r2SCAN+rVV10 predicts that cubic AlZr$_4$S$_8$ (F$\bar{4}$3m) has a plasma energy (minimum over polarisation directions) of 2.40 eV, a middle principal plasma frequency normalised by the highest of 1, a solar absorption efficiency of a flat surface of 69 %, a visible light transmission (VLT) at 200 nm film thickness of 26 %, a localised surface plasmon Q factor (−ε$_1$/ε$_2$) for 555 nm light of 0.00 and a reflectance R at λ = 555 nm of 20 %.
PBEsol predicts that Ba5Tl3 (P63/mcm) (wavelength: 555, thickness: 10) has a plasma energy (minimum over polarisation directions) of 1.81 eV, a middle principal plasma frequency normalised by the highest of 0.74, a reflectance R at λ = 555 nm of 59 %, a localised surface plasmon Q factor (−ε$_1$/ε$_2$) for 555 nm light of 0.66, a L* value of 80 and a color coordinate a* of -2.
r2SCAN predicts that Ni2Rh2Ir (C2/m) (wavelength: 633, thickness: 10) has a plasma energy (minimum over polarisation directions) of 4.52 eV, a middle principal plasma frequency normalised by the highest of 0.91, a reflectance R at λ = 633 nm of 79 %, a localised surface plasmon Q factor (−ε$_1$/ε$_2$) for 633 nm light of 0.83, a L* value of 91 and a color coordinate a* of 0.00.
r2SCAN predicts that tetragonal titanium(III) oxyfluoride (TiOF) (P4/mmm) has a plasma energy (minimum over polarisation directions) of 1.67 eV, a middle principal plasma frequency normalised by the highest of 1, a solar absorption efficiency of a flat surface of 31 %, a localised surface plasmon Q factor (−ε$_1$/ε$_2$) for 555 nm light of 1.91 and a reflectance R at λ = 555 nm of 48 %.